Simulation summary

Calculations on 99Ru Mössbauer spectroscopy of Sc<sub>2</sub>FeRu<sub>4</sub>RhB<sub>2</sub> [P4/mbm] with r2SCAN meta-GGA yield a δ(Ru) relative to metallic Ru of -0.16 mm/s, a Mössbauer quadrupole coupling of ruthenium of 0.29 mm/s, a V<sub>zz</sub> at the Ru nucleus of 3.70 ×10²¹ V/m² and an asymmetry parameter η of the Ru EFG tensor of 0.14.